{"formula": "BaSr2Mg2As4", "sg": "C2/m, no. 12", "xc": "r²SCAN+SOC", "volume of the unit cell (18 atoms) [Å³]": 499.1}
{"formula": "HfSiC2", "sg": "P6_3mc, no. 186", "xc": "WC", "volume of the unit cell [Å³]": 104.9, "number of atoms in the cell": 8, "volume per atom [Å³]": 13.11}
{"formula": "Ni2CuIn2", "sg": "P-3m1, no. 164", "xc": "MACE-MPA-0 (machine-learned potential)", "volume of the unit cell (5 atoms) [Å³]": 82.04}
{"formula": "anti-Ruddlesden-Popper Ba4Sb2O", "xc": "SCAN", "volume of the unit cell [Å³]": 508.7, "number of atoms in the cell": 14}
{"formula": "RaCd2As2", "sg": "I4/mmm", "xc": "HSE06 hybrid DFT", "volume of the unit cell [Å³]": 275.1, "number of formula units Z": 2, "volume per atom [Å³]": 27.51}
{"formula": "Hf5C4P", "sg": "Immm, no. 71", "xc": "MACE-MPA-0 (machine-learned potential)", "volume of the unit cell (Z = 2) [Å³]": 270.6}
{"formula": "Cs2Cu(SH)S", "sg": "P21/m", "xc": "r²SCAN+rVV10", "volume of the unit cell [Å³]": 351.4, "number of atoms in the cell": 12}
{"formula": "HfSnO4", "sg": "I4_1/amd, no. 141", "xc": "WC", "volume of the unit cell [Å³]": 312.5, "number of formula units Z": 4}
{"formula": "ordered ScSe0.5S0.5", "sg": "R3m, no. 160", "xc": "DFT (PBEsol)", "volume of the unit cell (hexagonal axes) [Å³]": 219.8, "number of atoms in the cell": 12}
{"formula": "Y2PdAg", "sg": "P4/mmm, no. 123", "xc": "revTPSS", "volume of the unit cell [Å³]": 88.76, "number of formula units Z": 1}
{"formula": "ordered Sr2Ir2GaSi0.5Ge0.5", "sg": "I4mm, no. 107", "xc": "DFT (PBEsol)", "volume of the unit cell [Å³]": 542.7, "number of atoms in the cell": 24}
{"formula": "SnHf2SiO8", "sg": "Pmmm, no. 47", "xc": "DFT (PBE)", "volume of the unit cell [Å³]": 139.5, "number of formula units Z": 1, "volume per atom [Å³]": 11.62}
{"formula": "HfNiGe", "sg": "F-43m, no. 216", "xc": "r2SCAN meta-GGA", "volume of the unit cell (12 atoms) [Å³]": 196.9}
{"formula": "SrLa2ZnO5", "sg": "I4/mcm, no. 140", "xc": "DFT (PBE)", "volume of the unit cell [Å³]": 545.0, "number of atoms in the cell": 36}
{"formula": "Ba4AuZn", "sg": "P4/mmm, no. 123", "xc": "rVV10", "volume of the unit cell (6 atoms) [Å³]": 251.0}
{"formula": "La3RhPd", "sg": "P21/c", "xc": "r2SCAN meta-GGA", "volume of the unit cell (Z = 4) [Å³]": 569.8}
{"formula": "LiHgN", "sg": "R3m, no. 160", "xc": "r2SCAN meta-GGA", "volume of the unit cell (hexagonal axes, 18 atoms) [Å³]": 277.6}
{"formula": "Y2AuZn", "sg": "Fm-3m, no. 225", "xc": "r2SCAN meta-GGA", "volume of the unit cell (16 atoms) [Å³]": 366.1, "volume per atom [Å³]": 22.88}
{"formula": "GdAsTe", "sg": "Pnma, no. 62", "xc": "r2SCAN meta-GGA", "volume of the unit cell [Å³]": 311.6, "number of atoms in the cell": 12}
{"formula": "yttrium trihydride", "sg": "Pm-3m, no. 221", "xc": "DFT (PBE)", "volume of the unit cell [Å³]": 76.54, "number of atoms in the cell": 4, "volume per atom [Å³]": 19.13}
{"formula": "C14 Ti2Ni3Si", "xc": "r2SCAN meta-GGA", "volume of the unit cell [Å³]": 148.6, "number of formula units Z": 2}
{"formula": "alpha-tin", "sg": "Fd-3m, no. 227", "xc": "r2SCAN meta-GGA", "volume of the unit cell (8 atoms) [Å³]": 282.8, "volume per atom [Å³]": 35.35}
{"formula": "NbTiC2", "sg": "P4/mmm, no. 123", "xc": "DFT (PBEsol)", "volume of the unit cell (4 atoms) [Å³]": 42.00}
{"formula": "magnesium phosphide", "sg": "P-3m1, no. 164", "xc": "BEEF-vdW", "volume of the unit cell (Z = 1) [Å³]": 98.25}
{"formula": "InGa2Sb3", "sg": "P6_3mc, no. 186", "xc": "DFT (PBEsol)", "volume of the unit cell (Z = 2) [Å³]": 366.6}
{"formula": "Lu4CS3", "sg": "I4/mmm", "xc": "HSE06 hybrid DFT", "volume of the unit cell (Z = 2) [Å³]": 297.6}
{"formula": "titanium arsenide", "sg": "P6_3/mmc, no. 194", "xc": "SevenNet-0 (machine-learned potential)", "volume of the unit cell [Å³]": 139.8, "number of atoms in the cell": 8}
{"formula": "Ca2AlTaO6", "sg": "P21/c", "xc": "r2SCAN meta-GGA", "volume of the unit cell (Z = 2) [Å³]": 221.2}
{"formula": "Ba2CoAl", "sg": "R3m, no. 160", "xc": "r2SCAN meta-GGA", "volume of the unit cell (hexagonal axes, 12 atoms) [Å³]": 433.8, "volume per atom [Å³]": 36.15}
{"formula": "CsWO3F", "sg": "Cm, no. 8", "xc": "r2SCAN meta-GGA", "volume of the unit cell [Å³]": 201.0, "number of atoms in the cell": 12}
{"formula": "Ir3Ni3Cd8", "sg": "C2/m, no. 12", "xc": "SevenNet-0 (machine-learned potential)", "volume of the unit cell (28 atoms) [Å³]": 496.4}
{"formula": "C8H12Cl4N4Sn", "sg": "P2_1/c, no. 14", "xc": "r²SCAN+rVV10", "volume of the unit cell [Å³]": 664.7, "number of atoms in the cell": 58}